Cd, thin film exposing the (111) face, ~13 Å thick, outermost Cd replaced by Ge by PW91 → computed electronic band gap 0.00 eV
GaVO4 (gallium vanadium oxide) (I4_1md, No. 109) by r2SCAN meta-GGA → net spin moment 0.00 μB per atom
Cl6I2Sn (Cm, No. 8) by rev-vdW-DF2 → computed electronic band gap 1.63 eV
Sc-Au compound ScAu4 (P2_1/m, No. 11) by r2SCAN meta-GGA → density 15.50 g/cc, energy of cohesion 4.08 eV/atom, density of states at the Fermi level 0.319 per eV per atom